Computed values

TiWAl$_{10}$ [P312], +0.5% biaxial strain in the (0001) plane; PBEsol (remark: doubtful); net magnetic moment μ: 0.0 Bohr magnetons per atom